TaNb5InSn (space group Pmm2) by DFT (r2SCAN) => formation energy from the elements -0.12 eV per atom
Rb2NpTa3O12 (space group R-3m) by DFT (r2SCAN) => formation energy from the elements -2.87 eV per atom